Crystal & Space group & Method & Remark & Result \\
\hline
Heusler Rh$_2$MnSi & - & DFT (r2SCAN) & - & crystal density 9.12 g/cm3 \\
Mo$_3$S$_4$Se$_2$ & Cm & GFN1-xTB (tight binding) & doubtful: it relaxed to a cell whose proportions differ from the given one's by over 8% & compression modulus 51 GPa \\